Computed values

Sr<sub>4</sub>SnO<sub>6</sub> (#167) / r²SCAN (remark: no self-trapped carrier was found) / electron self-trapping energy 0.00 eV